First-principles data

With r2SCAN, we obtain for AsGa4InN3Sb (Cm) a conventional cell volume (Z = 2) of 338.4 Å³.

Calculations on L12 FePt3 with WC (remark: not the ground state) yield a conventional cell volume of 57.78 Å³ and a number of formula units Z of 1.

Calculations on CdHgMgTe3 (Cm) with LDA yield a conventional cell volume (12 atoms) of 402.2 Å³ and a volume per atom of 33.51 Å³.

Calculations on NbS2Se2Sn (P3m1) with PBE+D3(BJ) yield a conventional cell volume of 130.6 Å³ and a number of formula units Z of 1.